Cu₂ZrSn (P6₃/mmc) was studied in r2SCAN meta-GGA, where its unit cell volume (8 atoms) equals 134.6 Å³.

CeCo₃B₂ (P6/mmm) was studied in vdW-DF2, where its unit cell volume (6 atoms) equals 71.10 Å³.

Ga2Al2Te5Se (Cm) was studied in r²SCAN+D3(BJ), where its cell volume V (20 atoms) equals 562.0 Å³.

Na2InGaSe4 (I-42m) was studied in TPSSh, where its cell volume V equals 465.7 Å³ and its number of atoms in the cell equals 16.

CaSnAs (P4/nmm) was studied in r2SCAN meta-GGA, where its conventional cell volume (6 atoms) equals 155.4 Å³.

Sr₂Ni₃ (P-3m1) was studied in DFT (PBEsol), where its conventional cell volume (5 atoms) equals 121.2 Å³.

Within r2SCAN meta-GGA, VFe₁₄Ge (Cmmm) is found to have a unit-cell volume (Z = 2) of 381.1 Å³.

rock-salt LaP (Fm-3m) was studied in PBE+D3, where its unit cell volume (Z = 4) equals 217.9 Å³ and its volume per atom equals 27.23 Å³.